Calculated properties

## Sr2CoZnN (P4/mmm)
r²SCAN results
average cobalt spin moment with its induced spin polarisation included: 0.89 Bohr magnetons

## rhombohedral TlNiAsO4 (R-3, rhombohedral)
r2SCAN+U results
average nickel spin moment with its induced spin polarisation included: 2 Bohr magnetons

## W2CoRh (P4/mmm)
r²SCAN results
average cobalt spin moment with its induced spin polarisation included: 1.25 Bohr magnetons

## monoclinic CaCrO(AsO4) (C2/c, monoclinic)
r2SCAN+U results
average chromium spin moment with its induced spin polarisation included: 3 Bohr magnetons

## cubic Cs2AgFeBr6 (Fm-3m, cubic)
r2SCAN+U+rVV10 results
average iron spin moment with its induced spin polarisation included: 5 Bohr magnetons

## rhombohedral Ta2Nb5Co6 (R-3m, rhombohedral)
r²SCAN results
remark: With all its spins parallel, the crystal lies 9.4 meV per spin above this order in r2SCAN, which is far less than in the model. So its spins don't follow the model, and none of these values can be relied on
average cobalt spin moment with its induced spin polarisation included: 0.88 Bohr magnetons

## CsRbHgF6 (P3m1)
r²SCAN results
average mercury spin moment with its induced spin polarisation included: 2 Bohr magnetons

## monoclinic BaAgF4 (C2/c, monoclinic)
r²SCAN results
average silver spin moment with its induced spin polarisation included: 1 Bohr magnetons

## monoclinic Na3Tl3AgCl8 (C2/m, monoclinic)
r2SCAN+rVV10 results
average silver spin moment with its induced spin polarisation included: 1 Bohr magnetons

## quadruple perovskite DyCu3Fe4O12 (Im-3)
r²SCAN results
average iron spin moment with its induced spin polarisation included: 4.63 Bohr magnetons

## MnFeTe2 (P-4m2)
r²SCAN results
average manganese spin moment with its induced spin polarisation included: 4.3 Bohr magnetons
average iron spin moment with its induced spin polarisation included: 3.55 Bohr magnetons

## rhombohedral Y7MnCl12 (R-3, rhombohedral)
r2SCAN+rVV10 results
average manganese spin moment with its induced spin polarisation included: 2 Bohr magnetons

## CsMnInI4 (P21/m)
r2SCAN+U+rVV10 results
average manganese spin moment with its induced spin polarisation included: 5 Bohr magnetons

## tetragonal HfMn4Al8 (I4/mmm, tetragonal)
r²SCAN results
average manganese spin moment with its induced spin polarisation included: 2.38 Bohr magnetons

## monoclinic BaCoCr2O8 (C2/m, monoclinic)
r2SCAN+U results
average cobalt spin moment with its induced spin polarisation included: 3 Bohr magnetons

## rhombohedral Sr2ScWO6 (R-3, rhombohedral)
r2SCAN+U results
average tungsten spin moment with its induced spin polarisation included: 1 Bohr magnetons

## tetragonal HfCoBC (P4/nmm, tetragonal)
r²SCAN results
average cobalt spin moment with its induced spin polarisation included: 0.10 Bohr magnetons